crystal  space group  method  result
FrK2I2Cl  Cm  r2SCAN meta-GGA  conventional cell volume 1078 Å³; number of formula units Z 4
Rb5AuO2Te  P4/mmm  r2SCAN meta-GGA  unit cell volume (Z = 1) 305.4 Å³
IrNiGeSi  Pmc21  DFT-LDA  unit cell volume 107.7 Å³; number of formula units Z 2
Cs2NaTa2As4O12Cl  Fd-3  r2SCAN meta-GGA  conventional cell volume (Z = 8) 3548 Å³; volume per atom 20.16 Å³
KSrSb2O6  Fm-3m  r2SCAN meta-GGA  unit cell volume 540.4 Å³; number of atoms in the cell 40
tetragonal InTe  -  HSE06 hybrid DFT  cell volume 528.6 Å³; number of formula units Z 8
Nb5Ge  Cmmm  PET-OMat-S (machine-learned potential)  volume of the conventional unit cell (12 atoms) 213.4 Å³
Zr3Ti2Zn  P4/mmm  DFT (PBEsol)  unit cell volume (6 atoms) 114.2 Å³; volume per atom 19.03 Å³